{"compound": "CuLaCsO3", "space_group": "C2/m, #12", "method": "r2SCAN+U", "principal component of the electric field gradient at the cesium site [×10²¹ V/m²]": -16.3, "cesium electric field gradient (EFG) asymmetry parameter": 0.29, "magnitude of C_Q(Cs) [MHz]": 1.35, "position of the highest-frequency peak in the cesium NQR spectrum [MHz]": 0.287, "principal component of the electric field gradient at the lanthanum site [×10²¹ V/m²]": 8.04, "lanthanum electric field gradient (EFG) asymmetry parameter": 0.09}
{"compound": "AgFe2Mo3O12", "space_group": "P-1", "method": "r2SCAN+U", "principal component of the electric field gradient at the silver site [×10²¹ V/m²]": 5.95, "silver electric field gradient (EFG) asymmetry parameter": 0.63}
{"compound": "Co9Zr2Y", "space_group": "R-3m, #166", "method": "r²SCAN", "principal component of the electric field gradient at the yttrium site [×10²¹ V/m²]": 6.00, "yttrium electric field gradient (EFG) asymmetry parameter": 0.00, "principal component of the electric field gradient at the zirconium site [×10²¹ V/m²]": 2.26, "zirconium electric field gradient (EFG) asymmetry parameter": 0.00, "magnitude of C_Q(Zr) [MHz]": 9.60, "position of the highest-frequency peak in the zirconium NQR spectrum [MHz]": 2.88}
{"compound": "Ba2CuP2O8", "space_group": "C2/m, #12", "method": "r²SCAN", "principal component of the electric field gradient at the barium site [×10²¹ V/m²]": -5.69, "barium electric field gradient (EFG) asymmetry parameter": 0.42, "magnitude of C_Q(Ba) [MHz]": 32.5, "position of the highest-frequency peak in the barium NQR spectrum [MHz]": 16.7, "principal component of the electric field gradient at the copper site [×10²¹ V/m²]": -6.62, "copper electric field gradient (EFG) asymmetry parameter": 0.04}
{"compound": "Sn2NaSbCl8", "space_group": "P2/m, #10", "method": "r2SCAN+rVV10", "principal component of the electric field gradient at the sodium site [×10²¹ V/m²]": 0.51, "sodium electric field gradient (EFG) asymmetry parameter": 0.72, "magnitude of C_Q(Na) [MHz]": 1.28, "position of the highest-frequency peak in the sodium NQR spectrum [MHz]": 0.694, "principal component of the electric field gradient at the tin site [×10²¹ V/m²]": -4.08, "tin electric field gradient (EFG) asymmetry parameter": 0.33}
{"compound": "FeK6F12", "space_group": "R-3, #148", "method": "r2SCAN+U", "principal component of the electric field gradient at the potassium site [×10²¹ V/m²]": 1.65, "potassium electric field gradient (EFG) asymmetry parameter": 0.80, "magnitude of C_Q(K) [MHz]": 2.40, "position of the highest-frequency peak in the potassium NQR spectrum [MHz]": 1.32, "principal component of the electric field gradient at the iron site [×10²¹ V/m²]": 1.62, "iron electric field gradient (EFG) asymmetry parameter": 0.00}
{"compound": "CdCN3H6I3", "space_group": "Cc, #9", "method": "r2SCAN+rVV10", "principal component of the electric field gradient at the cadmium site [×10²¹ V/m²]": 5.18, "cadmium electric field gradient (EFG) asymmetry parameter": 0.77, "principal component of the electric field gradient at the carbon site [×10²¹ V/m²]": 2.69, "carbon electric field gradient (EFG) asymmetry parameter": 0.06}
{"compound": "In4Pd4Sr3", "space_group": "Immm, #71", "method": "r²SCAN", "principal component of the electric field gradient at the indium site [×10²¹ V/m²]": -7.10, "indium electric field gradient (EFG) asymmetry parameter": 0.44, "magnitude of C_Q(In) [MHz]": 133, "position of the highest-frequency peak in the indium NQR spectrum [MHz]": 21.7}